Calculated properties

Within r2SCAN, Y6NiCd2 (Immm, no. 71) is found to have a volume of the unit cell (Z = 4) of 990.4 Å³.

CeRu4Sb12 (Im-3, no. 204) was studied in r2SCAN, where its volume of the conventional unit cell equals 811.6 Å³, its number of atoms in the cell equals 34 and its volume per atom equals 23.87 Å³.

NbRuAl2 (I-4m2, no. 119) was studied in r2SCAN, where its unit cell volume equals 121.7 Å³ and its number of atoms in the cell equals 8.

Within r2SCAN, CaZn (Pm-3m, no. 221) is found to have a cell volume V (Z = 1) of 48.77 Å³.

Within HSE06, pyrochlore La2Ti2O7 is found to have a unit cell volume of 1122 Å³ and a number of formula units Z of 8.

Within PBE, CaCO3 (P321, no. 150) is found to have a unit cell volume of 191.0 Å³ and a number of atoms in the cell of 15.

Within r²SCAN+rVV10, AuZn2Bi (P4/mmm) is found to have a conventional cell volume (Z = 1) of 78.28 Å³.

Within r2SCAN, Ba2AmIrO6 (Fm-3m, no. 225) is found to have a volume of the unit cell of 595.6 Å³ and a number of atoms in the cell of 40.

La3In2Ga (P-3m1, no. 164) was studied in PET-MAD-S 1.6 (machine-learned potential), where its cell volume V (6 atoms) equals 175.6 Å³.

Within r²SCAN+D3(BJ), Ta2W2S3Se5 (Cm) is found to have a cell volume of 489.2 Å³ and a number of formula units Z of 2.

SnPtTe4 (P3m1) was studied in r²SCAN+D3(BJ), where its unit cell volume (6 atoms) equals 171.4 Å³.

In2GaP3 (P3m1, no. 156) was studied in vdW-DF2, where its unit-cell volume (Z = 1) equals 158.8 Å³.